Computed values

MgLa4Te7 [Cm] / r2SCAN+rVV10 / E_hull 63 meV/atom / crystal binding energy relative to isolated atoms 4.70 eV per atom / density ρ 5.90 g/cc / formation energy E_f calculated with spin–orbit coupling (SOC) -1.673 eV per atom
Pd4AgSe8 [F-43m] / r²SCAN / EFG tensor eigenvalue Vzz for Ag 0.00 ×10²¹ V/m²
AlGaMnO4 [Cmcm] / r2SCAN+U / effective electron mass in the c direction 0.32 m_e / electron effective mass along b 0.37 m_e / me*[100] 0.38 m_e
MoLaO4 [P4/nbm] / r2SCAN+U / closest Mo–O contact distance 1.86 angstrom / closest La–O contact distance 2.51 angstrom
Ga4MnLa [Cmcm] / r²SCAN / EFG tensor eigenvalue Vzz for La -4.15 ×10²¹ V/m² / EFG asymmetry (La) 0.19 / La quadrupolar coupling constant CQ (absolute value) 20.7 MHz / La NQR frequency ν_NQR (highest line) 4.41 MHz / EFG tensor eigenvalue Vzz for Mn -2.96 ×10²¹ V/m² / EFG asymmetry (Mn) 0.09
LaHIBr [R3m] / r2SCAN+rVV10 / electron effective mass m* 2.20 m_e
Ti2Ge3 [Cmce] / r²SCAN / intensity reflection coefficient at 450 nm 52 % / intensity reflection coefficient at 550 nm 53 % / intensity reflection coefficient at 633 nm 56 % / intensity reflection coefficient at 650 nm 57 %
MnTb7I12 [R-3], absolute temperature 300 K / r2SCAN+rVV10 / a-axis lattice thermal conductivity 0.68 W m⁻¹ K⁻¹ / κph ∥ b 0.68 W m⁻¹ K⁻¹ / lattice part of the thermal conductivity along c 0.61 W m⁻¹ K⁻¹
Bi2SnSe4 [R-3m] / r2SCAN+rVV10 / theoretical monolayer band gap 0.81 eV / theoretical minimum vertical band gap of the free-standing layer 1.08 eV / theoretical Eg (monolayer, with SOC) 0.37 eV
UCu2NaBr8 [P-1] / r2SCAN+U / average Bader charge of Na 0.88 e / average Bader charge of Cu 0.70 e / average Bader charge of U 2.25 e / average Bader charge of Br -0.57 e
La2Te2HF [P-6m2] / rSCAN / atomic volume 23.6 Å^3/atom
Ga2MgBa2P4 [C2/m] / r²SCAN / RMS atomic displacement (Ba, a axis, 298 K) 0.107 angstrom / RMS atomic displacement (Ba, b axis, 298 K) 0.107 angstrom / root-mean-square displacement of barium along the c axis at 298 K 0.116 angstrom / RMS atomic displacement (Mg, a axis, 298 K) 0.193 angstrom / RMS atomic displacement (Mg, b axis, 298 K) 0.104 angstrom / root-mean-square displacement of magnesium along the c axis at 298 K 0.106 angstrom
SnIrS4 [P2/m] / r2SCAN+rVV10 / elastic modulus c46 0.0 GPa
Fm-3m Rb2Se(110) on Pm-3m BaSnO3(110), fit 2 / r2SCAN+rVV10 with HSE06 band edges / VBO (Rb2Se − BaSnO3) 1.40 eV / CBO (Rb2Se − BaSnO3) 1.45 eV
SnSi5C2 [Pmm2] / SCAN / N(E) within ~0.4 eV of EF 0.257 states/eV per atom
Sc2S3 [Fddd], at 1.5 GPa / r²SCAN / hole effective mass (harmonic mean over directions) 0.466 m_e